First-principles data

## PbGe3 [P-4m2, no. 115]
MS2 results
cell volume (4 atoms): 106.8 Å³

## Hf3Cu [P4/mmm]
SevenNet-0 (machine-learned potential) results
cell volume V: 79.32 Å³
number of formula units Z: 1

## AuCu3-type YIn3 [Pm-3m, no. 221]
PW91 results
conventional cell volume: 100.8 Å³
number of formula units Z: 1

## Hf2ZrCN2 [P3m1]
r2SCAN meta-GGA results
cell volume (6 atoms): 72.61 Å³

## Ti3CrC4 [C2/m, no. 12]
r2SCAN meta-GGA results
volume of the unit cell (Z = 2): 156.3 Å³
volume per atom: 9.770 Å³

## Zn3Cd2HgS6 [P1, no. 1]
r2SCAN meta-GGA results
unit cell volume: 268.8 Å³
number of formula units Z: 1

## zinc silicon nitride [R3m, no. 160]
PET-OMat-S (machine-learned potential) results
unit cell volume (hexagonal axes): 129.3 Å³
number of atoms in the cell: 12

## YRh3Si7 [R-3c, no. 167]
r2SCAN meta-GGA results
unit cell volume (hexagonal axes): 992.6 Å³
number of formula units Z: 6

## La4Se3SAt4 [Cm, no. 8]
r2SCAN+D3(BJ) results
unit cell volume: 919.6 Å³
number of formula units Z: 2

## GaAlS2 [P-6m2, no. 187]
rVV10 results
cell volume V: 178.2 Å³
number of formula units Z: 2
volume per atom: 22.28 Å³

## half-Heusler LiAlGe
r2SCAN meta-GGA results
unit-cell volume: 212.4 Å³
number of formula units Z: 4

## 2H-niobium ditelluride
r2SCAN+D3(BJ) results
unit cell volume (6 atoms): 159.2 Å³
volume per atom: 26.54 Å³

## RbCr2RhO8 [C2/m, no. 12]
r2SCAN meta-GGA results
conventional cell volume (Z = 2): 372.5 Å³

## lanthanum lutetium oxide [P-6m2, no. 187]
SOGGA results
volume of the unit cell (5 atoms): 97.66 Å³
volume per atom: 19.53 Å³

## Sr2MgO2F2 [I4/mmm, no. 139]
r2SCAN meta-GGA results
unit-cell volume: 200.8 Å³
number of atoms in the cell: 14
volume per atom: 14.34 Å³

## NaSmP2S6 [P21/c, no. 14]
DFT (PBE) results
volume of the conventional unit cell (Z = 4): 918.0 Å³

## HfZrTiN3 [P63mc, no. 186]
r2SCAN meta-GGA results
cell volume (12 atoms): 133.1 Å³

## magnesium gallate [Pnma, no. 62]
r2SCAN meta-GGA results
unit-cell volume: 265.2 Å³
number of atoms in the cell: 28
volume per atom: 9.470 Å³

## Ga7P3As3Sb [R3m, no. 160]
MACE-MPA-0 (machine-learned potential) results
volume of the unit cell (hexagonal axes, Z = 3): 974.1 Å³

## KPd2Pb2 [C2/m, no. 12]
r2SCAN meta-GGA results
unit cell volume: 267.0 Å³
number of atoms in the cell: 10

## ScAu2Zn [Fm-3m]
PET-MAD-S 1.6 (machine-learned potential) results
unit cell volume (16 atoms): 277.4 Å³

## ordered Hf0.8Ti0.2N [I4/mmm, no. 139]
vdW-DF results
conventional cell volume (20 atoms): 234.9 Å³

## SrCu [P63/mmc]
vdW-DF-cx results
cell volume V: 240.2 Å³
number of atoms in the cell: 8

## AlSCl [P21/m, no. 11]
r2SCAN+D3(BJ) results
unit cell volume (6 atoms): 144.0 Å³